Simulation summary

ZnPb6Se7 (I4/mmm) by r2SCAN → electron effective mass 0.20 m_e
Rb2TeBr2Cl2I2 (C2/m), -4.5% strain along [010], no Poisson relaxation by MN12-SX (remark: doubtful) → electron effective mass 0.46 m_e